When Sn4Pt3Ba2Ge (space group P-4m2, No. 115) is calculated with r2SCAN, the E_hull is 40 meV atom⁻¹, the cohesive energy (E_coh) is 4.56 eV per atom, the N(EF) is 0.43 per eV per atom, the band value of the electronic specific heat coefficient is 10.2 mJ/(mol K²), the density is 9.44 g cm⁻³ and the formation energy with SOC is -0.735 eV per atom.
When AuY2Sb4 (space group P-4m2, No. 115) is calculated with r²SCAN+rVV10, the E_hull is 40 meV atom⁻¹, the cohesive energy (E_coh) is 4.19 eV per atom, the N(EF) is 0.38 per eV per atom, the band value of the electronic specific heat coefficient is 6.30 mJ/(mol K²), the density is 7.80 g cm⁻³ and the formation energy with SOC is -0.818 eV per atom.
When CeAg3Br8 (space group R-3m) is calculated with r²SCAN+rVV10, the E_hull is 22 meV atom⁻¹, the cohesive energy (E_coh) is 3.08 eV per atom, the N(EF) is 0.68 per eV per atom, the band value of the electronic specific heat coefficient is 19.1 mJ/(mol K²) and the density is 5.28 g cm⁻³.
When Ag3CuI4 (space group P-43m) (element: Ag) is calculated with r²SCAN+rVV10, harmonic, the upper edge divided by lower edge of the lowest-frequency gap in the r2SCAN phonon spectrum (set to 1 without a gap) is 1.07, the r2SCAN ZPE is 15.5 meV atom⁻¹, the r²SCAN-calculated S_vib at 298 K is 427.2 J/(mol K), the silver phonon band centre ωav (r2SCAN) is 69 cm-1, the silver mean force constant ⟨F⟩ calculated with r2SCAN is 41 N/m and the 1D u_rms(Ag) at 0 K (r2SCAN) is 0.0616 Å.
When GaTi4C2Se (space group P-6m2, No. 187) is calculated with r2SCAN, the E_hull is 23 meV atom⁻¹, the cohesive energy (E_coh) is 5.93 eV per atom, the N(EF) is 0.26 per eV per atom, the band value of the electronic specific heat coefficient is 4.80 mJ/(mol K²) and the density is 5.58 g cm⁻³.
We ran r2SCAN on PdMg2O4 (space group Cmmm, No. 65) and found that its isochoric molar heat capacity at 50 K is 8.4 J/(mol K), its isochoric molar heat capacity at 100 K is 35.0 J/(mol K), its isochoric molar heat capacity at 200 K is 93.1 J/(mol K), its isochoric molar heat capacity at 298 K is 127.4 J/(mol K), its isochoric molar heat capacity at 600 K is 160.3 J/(mol K) and its isochoric molar heat capacity at 1000 K is 169.4 J/(mol K).
When Al4AuLaGe2 (space group R-3m, No. 166) (element: Au) is calculated with r²SCAN, harmonic, the upper edge divided by lower edge of the lowest-frequency gap in the r2SCAN phonon spectrum (set to 1 without a gap) is 1.17, the r2SCAN ZPE is 36.4 meV atom⁻¹, the r²SCAN-calculated S_vib at 298 K is 243.2 J/(mol K), the gold phonon band centre ωav (r2SCAN) is 112 cm-1, the gold mean force constant ⟨F⟩ calculated with r2SCAN is 184 N/m and the 1D u_rms(Au) at 0 K (r2SCAN) is 0.0304 Å.
We ran PBEsol+DMFT on Cr2ZrB4 (space group Immm, No. 71) and found that its Sommerfeld coefficient γ is 16.751 mJ/(mol K²).
We ran r2SCAN on La5Pt2Bi (space group I4/mcm) and found that its E_hull is 23 meV atom⁻¹, its cohesive energy (E_coh) is 5.16 eV per atom, its N(EF) is 0.86 per eV per atom, its band value of the electronic specific heat coefficient is 16.16 mJ/(mol K²), its density is 8.80 g cm⁻³ and its formation energy with SOC is -0.981 eV per atom.
We ran r2SCAN on Zn2NF (zinc nitride fluoride) (space group Pna21, No. 33) and found that its isochoric molar heat capacity at 50 K is 25.2 J/(mol K), its isochoric molar heat capacity at 100 K is 48.4 J/(mol K), its isochoric molar heat capacity at 200 K is 70.0 J/(mol K), its isochoric molar heat capacity at 298 K is 81.2 J/(mol K), its isochoric molar heat capacity at 600 K is 93.6 J/(mol K) and its isochoric molar heat capacity at 1000 K is 97.6 J/(mol K).
We ran r²SCAN+rVV10 on non-crystalline lead aluminum lanthanum tellurium oxide (Pb/(Pb+Al+La+Te) = 0.19, Al/(Pb+Al+La+Te) = 0.15, La/(Pb+Al+La+Te) = 0.15) (remark: a learned potential made the glass) and found that its vibrational entropy (300 K) is 3.04 k_B per atom and its ZPE is 60.4 meV atom⁻¹.
We ran r2SCAN on Zn3Au4Pd (space group I4/mmm, No. 139) and found that its E_hull is 32 meV atom⁻¹, its cohesive energy (E_coh) is 3.03 eV per atom, its N(EF) is 0.25 per eV per atom, its band value of the electronic specific heat coefficient is 4.80 mJ/(mol K²), its density is 14.37 g cm⁻³ and its formation energy with SOC is -0.259 eV per atom.